{"compound": "tetragonal Al₄InPSb₄", "space_group": "I-4", "method": "DFT-PBEsol", "transverse speed of sound in a polycrystal [km/s]": 2.596, "elastic Debye temperature [K]": 283.6}